{"compound": "non-crystalline La₀.₅Nb₀.₃₇Ba₀.₁₃O₁.₈₀₅", "method": "r²SCAN+rVV10", "remark": "a learned potential made the glass; this method failed its lab check; its conductivities tend to be low", "Allen-Feldman thermal conductivity (600 K) [W/(m K)]": 0.736}
{"compound": "CsK8Br", "space_group": "R3m", "system": "(01-12) surface", "method": "r²SCAN+rVV10", "surface energy [J/m²]": 0.15}
{"compound": "La₃As₂O₇Br", "space_group": "P4₂/mnm, tetragonal", "method": "r²SCAN shifted to the HSE06 gap", "onset of direct absorption at 1 per μm [eV]": 4.68, "theoretical onset above band gap [eV]": 0.42, "onset of direct absorption at 10 per μm [eV]": 4.96, "direct absorption at 589 nm [per μm]": 0.00, "efficiency of an ideal solar cell 0.5 μm thick by direct absorption [%]": 0.0}
{"compound": "Pt₅Rh", "space_group": "P6̄2m, hexagonal", "method": "PET-OMat-S (machine-learned potential)", "lowest optical phonon at the zone centre (negative if imaginary) [cm⁻¹]": 36.90}